DFT results

| compound | space group | method | result |
|---|---|---|---|
| BaZrSnO5 | R-3m | r²SCAN | unit cell volume (hexagonal axes, Z = 12) 1341 Å³ |
| CsAgPo | P4/nmm | PBEsol | cell volume V (6 atoms) 218.4 Å³ |
| Cd6Se5Te | P3m1 | Stillinger-Weber (force field) | unit-cell volume (12 atoms) 343.8 Å³; volume per atom 28.65 Å³ |
| Sr8Y4CuW3O24 | I4/mmm | r²SCAN+U+rVV10 | volume of the conventional unit cell 1138 Å³; number of atoms in the cell 80 |
| LiGa2Ge | Fm-3m | r²SCAN | unit cell volume (16 atoms) 282.3 Å³ |
| WNi3Zn2 | P4/mmm | r²SCAN+rVV10 | unit-cell volume (6 atoms) 71.69 Å³ |
| LaIrPdSb2 | P4/nmm | PBEsol | unit cell volume 218.2 Å³; number of formula units Z 2 |
| CaAgSn | C2 | BEEF-vdW | cell volume V (Z = 4) 309.7 Å³ |
| Mg3IrGa3Ge2 | P-62m | r²SCAN | volume of the unit cell (9 atoms) 157.3 Å³; volume per atom 17.47 Å³ |
| ordered GaP0.5As0.5 | Pmm2 | SevenNet-l3i5 (machine-learned potential) | cell volume V 88.44 Å³; number of atoms in the cell 4 |
| HfZr2O6 | Cm | MACE-MPA-0 (machine-learned potential) | unit cell volume (18 atoms) 254.7 Å³ |
| CaC2-II | C2/c | r²SCAN | unit-cell volume (12 atoms) 193.0 Å³ |